Computed values

We ran DFT-r2SCAN on LaOs2Ga2C (P4/mmm) and found that its volume of the conventional unit cell (6 atoms) is 96.99 Å³ and its volume per atom is 16.16 Å³.
When N2STh2 (P-3m1) is calculated with DFT-r2SCAN, the unit cell volume is 97.20 Å³ and the number of atoms in the cell is 5.
When GaIn (Fd-3m) is calculated with PET-OMAD-S (machine-learned potential), the unit cell volume is 354.0 Å³ and the number of formula units Z is 8.
We ran r2SCANh on sulvanite-type Cu3NbTe4 (P-43m) and found that its unit-cell volume is 213.3 Å³ and its number of atoms in the cell is 8.
When Se3Y8 (R-3m) is calculated with DFT-PBEsol, the volume of the unit cell (hexagonal axes, 33 atoms) is 912.2 Å³ and the volume per atom is 27.64 Å³.
We ran DFT-r2SCAN on zinc metagermanate (Amm2) and found that its cell volume is 142.6 Å³ and its number of formula units Z is 2.
We ran GFN1-xTB (tight binding) on ordered Sc0.25Ga0.75N (P-6m2) (remark: doubtful: it relaxed to a cell whose proportions differ from the given one's by over 8%) and found that its unit cell volume (8 atoms) is 93.88 Å³.
When bismuth tungstate (Cmce) is calculated with PET-OMat-S (machine-learned potential), the unit-cell volume is 506.7 Å³ and the number of formula units Z is 4.